Formula & Space group & Case & Method & Tensile surface stress τ averaged over in-plane directions [N/m] \\
\hline
CaTiTeO6 & P312, no. 149 & (0001) facet, outermost layer half a plane of Ca, subsurface 3 O & r²SCAN & -1.6 \\
AgMnInTe3 & Cm & (010) surface, ending in AgMnInTe3 over AgMnInTe3 & r2SCAN+rVV10 & 0.4 \\
BaLaPt2Zn2 & P-3m1, no. 164 & (10-10) facet, outermost layer Zn (out of PtZn), subsurface Pt (out of PtZn) and BaLa & r²SCAN & 1.2 \\
Ag3SbS4 & Pmn2_1, no. 31 & (010) facet, outermost layer 2 S, subsurface 2 Ag & r²SCAN & 0.2 \\
CuAl2-type Ta2Ni & I4/mcm, no. 140 & (211) facet, outermost layer Ni, subsurface Ta & r²SCAN & 3.2 \\
La5AgZn4 & P4/mmm, no. 123 & (105) facet, outermost layer La5AgZn4, subsurface La5AgZn4 & r²SCAN & 0.7 \\
Ti2Ni & Fd-3m & (100) surface, ending in half a plane of Ti over 2 Ni & r²SCAN & 2.6 \\
Ba2Ca2Bi2O & I4/mmm, no. 139 & (210) facet, outermost layer Ba2Ca2Bi2O, subsurface Ba2Ca2Bi2O & r2SCAN+rVV10 & 0.2 \\
Tb3Al2 & P4_2/mnm, no. 136 & (100) facet, outermost layer half a plane of Tb, subsurface 2 Al & r²SCAN & 0.7 \\
CaPdBN & P4/nmm, no. 129 & (101) facet, outermost layer Ca, subsurface Pd & r²SCAN & 1.3 \\
Rb3MnH5 & I4/mcm, no. 140 & (110) facet, outermost layer half a plane of Rb2H2, subsurface Rb & r²SCAN & -0.1 \\
YAgZrS4 & Imma, no. 74 & (011) facet, outermost layer half a plane of Y, subsurface Ag & r²SCAN & -0.4 \\
NiPt & I41/amd & (101) surface, ending in Ni over Pt & r²SCAN & 1.4 \\
Fe5O7 & C2/m, no. 12 & (101) facet, outermost layer O, subsurface O, O and Fe & r²SCAN & 2.6 \\
shandite Ni3Sn2S2 & - & (10-11) facet, outermost layer half a plane of NiSn, subsurface S & r²SCAN & -0.3 \\
C22H20CuN4O6 & P-1 & (110) surface, ending in H (out of C2H) over 2 H (out of C2H3), C (out of CH2), H (out of OH2), OH (out of OH2), C, C, H, O, 2 H (out of CH2), C2H (out of C2H3), C2H, 2 C (out of C2H) and CN & r2SCAN+rVV10 & -0.1 \\